{"formula": "Pd4Hf3As4", "sg": "Pm, No. 6", "case": "conduction-band electrons", "xc": "HSE06 + SOC", "absolute Seebeck coefficient S(T = 300 K) at doping level N = 1e+18 cm⁻³ [μV/K]": -13, "absolute Seebeck coefficient S(T = 300 K) at doping level N = 1e+19 cm⁻³ [μV/K]": -13, "absolute Seebeck coefficient S(T = 300 K) at doping level N = 1e+20 cm⁻³ [μV/K]": -15, "absolute Seebeck coefficient S(T = 300 K) at doping level N = 1e+21 cm⁻³ [μV/K]": -14}
{"formula": "Mo2TiSe4S2", "sg": "P3m1, No. 156", "case": "conduction-band electrons", "xc": "HSE06 + SOC", "absolute Seebeck coefficient S(T = 300 K) at doping level N = 1e+18 cm⁻³ [μV/K]": -24, "absolute Seebeck coefficient S(T = 300 K) at doping level N = 1e+19 cm⁻³ [μV/K]": -51, "absolute Seebeck coefficient S(T = 300 K) at doping level N = 1e+20 cm⁻³ [μV/K]": -188, "absolute Seebeck coefficient S(T = 300 K) at doping level N = 1e+21 cm⁻³ [μV/K]": -75}
{"formula": "Bi4O7", "sg": "P-1, No. 2", "case": "holes", "xc": "r2SCAN + SOC", "remark": "The undoped crystal's own electrons and holes change the coefficient by 10 μV/K or more up to 10¹⁸ per cm³ at 900 K, and the second set's often at heavier doping and lower temperature too. Those values hang on the gap, and on giving electrons and holes the same relaxation time. r2SCAN usually makes a gap too narrow. HSE06 gives these bands a gap of 2.14 eV", "absolute Seebeck coefficient S(T = 300 K) at doping level N = 1e+18 cm⁻³ [μV/K]": 709, "absolute Seebeck coefficient S(T = 300 K) at doping level N = 1e+19 cm⁻³ [μV/K]": 510, "absolute Seebeck coefficient S(T = 300 K) at doping level N = 1e+20 cm⁻³ [μV/K]": 313, "absolute Seebeck coefficient S(T = 300 K) at doping level N = 1e+21 cm⁻³ [μV/K]": 118}
{"formula": "WY2Ba3O9", "sg": "P-3m1, No. 164", "case": "conduction-band electrons", "xc": "r2SCAN + SOC", "absolute Seebeck coefficient S(T = 300 K) at doping level N = 1e+18 cm⁻³ [μV/K]": -590, "absolute Seebeck coefficient S(T = 300 K) at doping level N = 1e+19 cm⁻³ [μV/K]": -397, "absolute Seebeck coefficient S(T = 300 K) at doping level N = 1e+20 cm⁻³ [μV/K]": -242, "absolute Seebeck coefficient S(T = 300 K) at doping level N = 1e+21 cm⁻³ [μV/K]": -114}